| compound | space group | case | theory | spectral weight on magnetic ions normalised to the total at the poorer edge of the DMFT energy gap, assigned 0 if there is no gap or a broad band sets it [%] | electronic heat capacity coefficient by DMFT [mJ/(mol K²)] |
|---|---|---|---|---|---|
| CoGaGe | Pnma | - | PBEsol+DMFT at 600 K with a fixed double counting | 0.00 | 6.51 |
| Al$_{3}$MnTi$_{4}$ | P4/mmm, #123 | double counting: fixed, bands: r2scan, kelvin: 600 | r2SCAN+DMFT at 600 K with a fixed double counting | 0.00 | 56.8 |